orthorhombic BAl3P3Sb (Amm2, orthorhombic) by DFT-HSE06 → theoretical band gap 1.37 eV